anti-Ruddlesden-Popper Ca4Sb2O [#139], mobile electrons; r2SCAN+SOC; maximum S²σ/τ at 600 K for abs(S) ≥ 100 μV/K: 7.5 ×10¹⁰ W/(m K² s); maximum S²σ/τ at 900 K for abs(S) ≥ 100 μV/K: 16 ×10¹⁰ W/(m K² s)
Ca2TlCs3Cl9 [#164]; r2SCAN+rVV10; magnitude of the Tl spin magnetic moment with spin-orbit coupling: 0.29 μ_B
Bi2Pd3Ca2 [#12]; DFT (r2SCAN); unscreened Drude plasma energy: 3.79 eV; minimum Drude plasma frequency over polarization directions: 2.61 eV; lowest volume plasmon energy Ep: 11.78 eV; −Re(ε)/Im(ε) at a wavelength of 633 nm: 0.02; αs (opaque sample): 47 %; visible light transmission (VLT) through a 10 nm film: 35 %
fcc Ag(111) grown on rhombohedral LaAlO3(11-20); r2SCAN+rVV10; minimum interfacial distance: 2.30 Å; interfacial dipole: 0.679 eV
AlAu6Zr2 [#12]; DFT (r2SCAN); interband contribution to ε2 at 0.5 eV: 37; interband contribution to ε2 at 0.75 eV: 39; interband contribution to ε2 at 1 eV: 30; interband contribution to ε2 at 1.25 eV: 25; interband contribution to ε2 at 1.5 eV: 25; interband contribution to ε2 at 2 eV: 21
FePtF6 [P-31c], spins ferromagnetic; hybrid DFT (HSE06); magnetization M: 0.50 μ_B/atom
moskvinite YNa2KSi6O15, evaluated at temperature T = 600 K; DFT (r2SCAN); cubic anharmonic force as a percentage of the harmonic force at classical thermal displacements: 20; coherence contribution to lattice thermal conductivity in percent: 55
AuBiO2 [#11]; DFT (r2SCAN); ε_inf: 6.70; ionic permittivity: 20.1; refractive index: 2.59; birefringence δ: 0.185; normal-incidence reflectance below the band gap: 0.196; electronic polarizability volume: 11.0 Å³ per formula unit
Ag2Se2O7 [#12]; DFT (r2SCAN); hole effective mass along the b axis: 0.88 m0; mh* at 18° from [101]: 1.5 m0; mh* at 3° from [10−1]: 48 m0
CN [#58], at a pressure of 4 GPa; DFT (PBEsol); hole conductivity effective mass (directional harmonic mean): 0.648 m0
wurtzite aluminium nitride, Be–Ge complex (Be_Al–Ge_Al); PBE0; pair binding energy (positive = bound) for (Be_Al-Ge_Al)⁺ formed from Be_Al⁰ + Ge_Al⁺: 0.09 eV; pair binding energy (positive = bound) for (Be_Al-Ge_Al)⁰ formed from Be_Al⁻ + Ge_Al⁺: 0.65 eV; pair binding energy (positive = bound) for (Be_Al-Ge_Al)²⁻ formed from Be_Al⁻ + Ge_Al⁻: -0.21 eV
AlB2 (aluminium diboride) [#191], wavelength: 215, thickness: 10; r2SCAN, for the best-conducting or the mean polarisation; lowest plasmon energy (best-conducting or mean polarization): 3.10 eV; photon energy at which the interband ε2 reaches 1 for the best-conducting or the mean polarization: 3.80 eV
PtNiF6 [#148], ε_biax = +1.5% in the (10-10) plane; DFT (r2SCAN) (remark: without LO-TO splitting); highest phonon wavenumber at q = 0 (without LO–TO splitting): 583 cm-1
BaIrTe3 [Pnma]; DFT (r2SCAN); formation energy from the elements: -0.91 eV atom⁻¹
YBiTe [I4/mmm]; hybrid DFT (HSE06); calculated band gap including spin-orbit coupling: 0.00 eV
ZrAg2Sr2S5 [#12], mobile electrons; HSE06+SOC; (S²σ/τ)_max at T = 300 K: 6.5 ×10¹⁰ W/(m K² s); (S²σ/τ)_max at T = 600 K: 15 ×10¹⁰ W/(m K² s); (S²σ/τ)_max at T = 900 K: 23 ×10¹⁰ W/(m K² s)